Calculations on SrMn2P2O8 in R-3 with r2SCAN+U yield a lattice vibrational entropy at 50 K of 21 J/(mol K), a lattice vibrational entropy at 100 K of 70 J/(mol K), a lattice vibrational entropy at 200 K of 169 J/(mol K), a lattice vibrational entropy at 298 K of 251 J/(mol K), a lattice vibrational entropy at 600 K of 432 J/(mol K) and a lattice vibrational entropy at 1000 K of 584 J/(mol K).

Calculations on UNa2TeO7 in Ama2 with r²SCAN yield a lattice vibrational entropy at 50 K of 20 J/(mol K), a lattice vibrational entropy at 100 K of 69 J/(mol K), a lattice vibrational entropy at 200 K of 166 J/(mol K), a lattice vibrational entropy at 298 K of 244 J/(mol K), a lattice vibrational entropy at 600 K of 410 J/(mol K) and a lattice vibrational entropy at 1000 K of 543 J/(mol K).

Calculations on TiZrBa2O6 in Fm-3m with r²SCAN yield a lattice vibrational entropy at 50 K of 16 J/(mol K), a lattice vibrational entropy at 100 K of 61 J/(mol K), a lattice vibrational entropy at 200 K of 155 J/(mol K), a lattice vibrational entropy at 298 K of 231 J/(mol K), a lattice vibrational entropy at 600 K of 388 J/(mol K) and a lattice vibrational entropy at 1000 K of 511 J/(mol K).

With r²SCAN, we obtain for WYN3 in C2/c a lattice vibrational entropy at 50 K of 8.5 J/(mol K), a lattice vibrational entropy at 100 K of 28.5 J/(mol K), a lattice vibrational entropy at 200 K of 68.5 J/(mol K), a lattice vibrational entropy at 298 K of 101.5 J/(mol K), a lattice vibrational entropy at 600 K of 174.0 J/(mol K) and a lattice vibrational entropy at 1000 K of 233.5 J/(mol K).

With r2SCAN+U, we obtain for YNi2SbO6 in R3 a lattice vibrational entropy at 50 K of 8 J/(mol K), a lattice vibrational entropy at 100 K of 39 J/(mol K), a lattice vibrational entropy at 200 K of 115 J/(mol K), a lattice vibrational entropy at 298 K of 184 J/(mol K), a lattice vibrational entropy at 600 K of 335 J/(mol K) and a lattice vibrational entropy at 1000 K of 456 J/(mol K).

With r2SCAN+U, we obtain for CoCa2SbO6 in P21/c a lattice vibrational entropy at 50 K of 7 J/(mol K), a lattice vibrational entropy at 100 K of 39 J/(mol K), a lattice vibrational entropy at 200 K of 120 J/(mol K), a lattice vibrational entropy at 298 K of 190 J/(mol K), a lattice vibrational entropy at 600 K of 342 J/(mol K) and a lattice vibrational entropy at 1000 K of 465 J/(mol K).

With r²SCAN, we obtain for Fe2TlS3 in P21/m a lattice vibrational entropy at 50 K of 48.6 J/(mol K), a lattice vibrational entropy at 100 K of 96.0 J/(mol K), a lattice vibrational entropy at 200 K of 169.2 J/(mol K), a lattice vibrational entropy at 298 K of 221.4 J/(mol K), a lattice vibrational entropy at 600 K of 321.0 J/(mol K) and a lattice vibrational entropy at 1000 K of 396.0 J/(mol K).

With r²SCAN, we obtain for CuCaF5 in C2/c a lattice vibrational entropy at 50 K of 15.4 J/(mol K), a lattice vibrational entropy at 100 K of 49.0 J/(mol K), a lattice vibrational entropy at 200 K of 116.9 J/(mol K), a lattice vibrational entropy at 298 K of 171.5 J/(mol K), a lattice vibrational entropy at 600 K of 282.1 J/(mol K) and a lattice vibrational entropy at 1000 K of 368.9 J/(mol K).

With r²SCAN, we obtain for LaLiS2 in P21/c a lattice vibrational entropy at 50 K of 10.0 J/(mol K), a lattice vibrational entropy at 100 K of 35.2 J/(mol K), a lattice vibrational entropy at 200 K of 82.4 J/(mol K), a lattice vibrational entropy at 298 K of 116.4 J/(mol K), a lattice vibrational entropy at 600 K of 182.4 J/(mol K) and a lattice vibrational entropy at 1000 K of 232.4 J/(mol K).

With r²SCAN, we obtain for Sc4C3 in I-43d a lattice vibrational entropy at 50 K of 4.2 J/(mol K), a lattice vibrational entropy at 100 K of 23.8 J/(mol K), a lattice vibrational entropy at 200 K of 79.1 J/(mol K), a lattice vibrational entropy at 298 K of 128.8 J/(mol K), a lattice vibrational entropy at 600 K of 235.9 J/(mol K) and a lattice vibrational entropy at 1000 K of 321.3 J/(mol K).

Calculations on IrSbS4 in C2/m with r2SCAN+rVV10 yield a lattice vibrational entropy at 50 K of 12.6 J/(mol K), a lattice vibrational entropy at 100 K of 40.8 J/(mol K), a lattice vibrational entropy at 200 K of 103.8 J/(mol K), a lattice vibrational entropy at 298 K of 153.6 J/(mol K), a lattice vibrational entropy at 600 K of 251.4 J/(mol K) and a lattice vibrational entropy at 1000 K of 326.4 J/(mol K).

Calculations on SrSeO4 in Cmcm with r²SCAN yield a lattice vibrational entropy at 50 K of 14.4 J/(mol K), a lattice vibrational entropy at 100 K of 45.6 J/(mol K), a lattice vibrational entropy at 200 K of 99.0 J/(mol K), a lattice vibrational entropy at 298 K of 140.4 J/(mol K), a lattice vibrational entropy at 600 K of 228.0 J/(mol K) and a lattice vibrational entropy at 1000 K of 300.0 J/(mol K).

Calculations on Ba3Al2As4 in Pnma with r2SCAN+rVV10 yield a lattice vibrational entropy at 50 K of 52.2 J/(mol K), a lattice vibrational entropy at 100 K of 137.7 J/(mol K), a lattice vibrational entropy at 200 K of 261.9 J/(mol K), a lattice vibrational entropy at 298 K of 344.7 J/(mol K), a lattice vibrational entropy at 600 K of 496.8 J/(mol K) and a lattice vibrational entropy at 1000 K of 610.2 J/(mol K).

With r2SCAN+U, we obtain for FeNiMg30O32 in P4/mmm a lattice vibrational entropy at 50 K of 6 J/(mol K), a lattice vibrational entropy at 100 K of 90 J/(mol K), a lattice vibrational entropy at 200 K of 474 J/(mol K), a lattice vibrational entropy at 298 K of 883 J/(mol K), a lattice vibrational entropy at 600 K of 1830 J/(mol K) and a lattice vibrational entropy at 1000 K of 2605 J/(mol K).

With r²SCAN, we obtain for Al2La4O9 in P21/c a lattice vibrational entropy at 50 K of 24 J/(mol K), a lattice vibrational entropy at 100 K of 88 J/(mol K), a lattice vibrational entropy at 200 K of 218 J/(mol K), a lattice vibrational entropy at 298 K of 326 J/(mol K), a lattice vibrational entropy at 600 K of 552 J/(mol K) and a lattice vibrational entropy at 1000 K of 734 J/(mol K).

With r²SCAN, we obtain for matteuccite (NaHSO4·H2O) a lattice vibrational entropy at 50 K of 17 J/(mol K), a lattice vibrational entropy at 100 K of 52 J/(mol K), a lattice vibrational entropy at 200 K of 114 J/(mol K), a lattice vibrational entropy at 298 K of 164 J/(mol K), a lattice vibrational entropy at 600 K of 279 J/(mol K) and a lattice vibrational entropy at 1000 K of 382 J/(mol K). As measured, it has a standard entropy of 155 J/(mol K) for NaHSO4(H2O) (298.15 K).

With r2SCAN+rVV10, we obtain for BiTlPo2 in R-3m a lattice vibrational entropy at 50 K of 66.4 J/(mol K), a lattice vibrational entropy at 100 K of 126.8 J/(mol K), a lattice vibrational entropy at 200 K of 193.6 J/(mol K), a lattice vibrational entropy at 298 K of 233.2 J/(mol K), a lattice vibrational entropy at 600 K of 302.4 J/(mol K) and a lattice vibrational entropy at 1000 K of 353.6 J/(mol K).

Calculations on Co(CH4N2S)2(SCN)2 in P-1 with r2SCAN+rVV10 yield a lattice vibrational entropy at 50 K of 39 J/(mol K), a lattice vibrational entropy at 100 K of 115 J/(mol K), a lattice vibrational entropy at 200 K of 251 J/(mol K), a lattice vibrational entropy at 298 K of 361 J/(mol K), a lattice vibrational entropy at 600 K of 610 J/(mol K) and a lattice vibrational entropy at 1000 K of 835 J/(mol K).

Calculations on PdCoAgO4 in Imma with r2SCAN+U yield a lattice vibrational entropy at 50 K of 9.8 J/(mol K), a lattice vibrational entropy at 100 K of 32.2 J/(mol K), a lattice vibrational entropy at 200 K of 80.5 J/(mol K), a lattice vibrational entropy at 298 K of 126.0 J/(mol K), a lattice vibrational entropy at 600 K of 228.9 J/(mol K) and a lattice vibrational entropy at 1000 K of 313.6 J/(mol K).

With r²SCAN, we obtain for Bi2YbO4Br in P4/mmm a lattice vibrational entropy at 50 K of 28.8 J/(mol K), a lattice vibrational entropy at 100 K of 80.0 J/(mol K), a lattice vibrational entropy at 200 K of 164.8 J/(mol K), a lattice vibrational entropy at 298 K of 228.8 J/(mol K), a lattice vibrational entropy at 600 K of 356.0 J/(mol K) and a lattice vibrational entropy at 1000 K of 456.0 J/(mol K).

Calculations on monoclinic CoC2O4·2H2O with r2SCAN+U+rVV10 yield a lattice vibrational entropy at 50 K of 13 J/(mol K), a lattice vibrational entropy at 100 K of 44 J/(mol K), a lattice vibrational entropy at 200 K of 113 J/(mol K), a lattice vibrational entropy at 298 K of 173 J/(mol K), a lattice vibrational entropy at 600 K of 315 J/(mol K) and a lattice vibrational entropy at 1000 K of 443 J/(mol K).

With r²SCAN, we obtain for Tm2BaO4 in Pnma a lattice vibrational entropy at 50 K of 14.7 J/(mol K), a lattice vibrational entropy at 100 K of 50.4 J/(mol K), a lattice vibrational entropy at 200 K of 119.7 J/(mol K), a lattice vibrational entropy at 298 K of 174.3 J/(mol K), a lattice vibrational entropy at 600 K of 285.6 J/(mol K) and a lattice vibrational entropy at 1000 K of 372.4 J/(mol K).

Calculations on IrCdSr3O6 in R-3c with r²SCAN yield a lattice vibrational entropy at 50 K of 21 J/(mol K), a lattice vibrational entropy at 100 K of 77 J/(mol K), a lattice vibrational entropy at 200 K of 188 J/(mol K), a lattice vibrational entropy at 298 K of 274 J/(mol K), a lattice vibrational entropy at 600 K of 449 J/(mol K) and a lattice vibrational entropy at 1000 K of 585 J/(mol K).

Calculations on HoCo3B2 in P6/mmm with r²SCAN yield a lattice vibrational entropy at 50 K of 7.2 J/(mol K), a lattice vibrational entropy at 100 K of 32.4 J/(mol K), a lattice vibrational entropy at 200 K of 86.4 J/(mol K), a lattice vibrational entropy at 298 K of 130.8 J/(mol K), a lattice vibrational entropy at 600 K of 223.8 J/(mol K) and a lattice vibrational entropy at 1000 K of 297.6 J/(mol K).

With r2SCAN+rVV10, we obtain for BaS3 in P21212 a lattice vibrational entropy at 50 K of 20.8 J/(mol K), a lattice vibrational entropy at 100 K of 55.6 J/(mol K), a lattice vibrational entropy at 200 K of 107.2 J/(mol K), a lattice vibrational entropy at 298 K of 142.4 J/(mol K), a lattice vibrational entropy at 600 K of 208.8 J/(mol K) and a lattice vibrational entropy at 1000 K of 258.8 J/(mol K).

With r2SCAN+rVV10, we obtain for SnBr2 in P63/m a lattice vibrational entropy at 50 K of 34.5 J/(mol K), a lattice vibrational entropy at 100 K of 73.2 J/(mol K), a lattice vibrational entropy at 200 K of 120.9 J/(mol K), a lattice vibrational entropy at 298 K of 150.0 J/(mol K), a lattice vibrational entropy at 600 K of 201.9 J/(mol K) and a lattice vibrational entropy at 1000 K of 240.0 J/(mol K). As measured, SnBr2 (Pnma) has a standard entropy of 153 J/(mol K) (298.15 K).

Calculations on In2CuAsTe2 in I-4m2 with r2SCAN+rVV10 yield a lattice vibrational entropy at 50 K of 43.2 J/(mol K), a lattice vibrational entropy at 100 K of 104.4 J/(mol K), a lattice vibrational entropy at 200 K of 192.6 J/(mol K), a lattice vibrational entropy at 298 K of 249.0 J/(mol K), a lattice vibrational entropy at 600 K of 351.0 J/(mol K) and a lattice vibrational entropy at 1000 K of 427.2 J/(mol K).

Calculations on LaRh2B2C in I4/mmm with r²SCAN yield a lattice vibrational entropy at 50 K of 11.4 J/(mol K), a lattice vibrational entropy at 100 K of 40.2 J/(mol K), a lattice vibrational entropy at 200 K of 94.8 J/(mol K), a lattice vibrational entropy at 298 K of 138.0 J/(mol K), a lattice vibrational entropy at 600 K of 228.6 J/(mol K) and a lattice vibrational entropy at 1000 K of 301.2 J/(mol K).

With r2SCAN+rVV10, we obtain for ThOTe in P4/nmm a lattice vibrational entropy at 50 K of 12.3 J/(mol K), a lattice vibrational entropy at 100 K of 36.6 J/(mol K), a lattice vibrational entropy at 200 K of 74.1 J/(mol K), a lattice vibrational entropy at 298 K of 100.2 J/(mol K), a lattice vibrational entropy at 600 K of 150.0 J/(mol K) and a lattice vibrational entropy at 1000 K of 187.5 J/(mol K).

Calculations on SnNdLi in P63mc with r²SCAN yield a lattice vibrational entropy at 50 K of 15.9 J/(mol K), a lattice vibrational entropy at 100 K of 43.5 J/(mol K), a lattice vibrational entropy at 200 K of 82.8 J/(mol K), a lattice vibrational entropy at 298 K of 109.5 J/(mol K), a lattice vibrational entropy at 600 K of 159.6 J/(mol K) and a lattice vibrational entropy at 1000 K of 197.4 J/(mol K).

With r2SCAN+U, we obtain for USr2Rb3O6 in C2/m a lattice vibrational entropy at 50 K of 42 J/(mol K), a lattice vibrational entropy at 100 K of 121 J/(mol K), a lattice vibrational entropy at 200 K of 257 J/(mol K), a lattice vibrational entropy at 298 K of 358 J/(mol K), a lattice vibrational entropy at 600 K of 553 J/(mol K) and a lattice vibrational entropy at 1000 K of 702 J/(mol K).

With r²SCAN, we obtain for ordered inverse spinel In2MgO4 in P4122 a lattice vibrational entropy at 50 K of 7.7 J/(mol K), a lattice vibrational entropy at 100 K of 30.8 J/(mol K), a lattice vibrational entropy at 200 K of 85.4 J/(mol K), a lattice vibrational entropy at 298 K of 134.4 J/(mol K), a lattice vibrational entropy at 600 K of 240.1 J/(mol K) and a lattice vibrational entropy at 1000 K of 325.5 J/(mol K).